Computed values

At the GGA-PBEsol level, Ta₂O₅ in Cmmm shows a unit cell volume of 193.7 Å³ and a number of atoms in the cell of 14.

According to r²SCAN, SrMg₂Bi₂ in I4/mmm has a cell volume V (10 atoms) of 311.1 Å³ and a volume per atom of 31.11 Å³.

According to r²SCAN, Y3Pt2Ga9 in Immm has a cell volume V (Z = 2) of 511.8 Å³.

At the PET-MAD-S 1.6+D3(BJ) (machine-learned potential) level, ordered AlSe₀.₇₅S₀.₂₅ in P3m1 shows a volume of the conventional unit cell of 192.5 Å³ and a number of atoms in the cell of 8.

At the r²SCAN+D3(BJ)-ATM level, LuHfSbO6 in P312 shows a unit cell volume of 114.9 Å³ and a number of formula units Z of 1.

At the r²SCAN level, HfZrN₂O in I4mm shows a cell volume of 174.8 Å³ and a number of atoms in the cell of 10.

At the r²SCAN level, Y2WO6 in P2/c shows a cell volume V of 447.8 Å³, a number of formula units Z of 4 and a volume per atom of 12.44 Å³.

According to r²SCAN+D3(BJ), TiMo₂ReS₈ in Pmm2 has a conventional cell volume (Z = 1) of 213.7 Å³.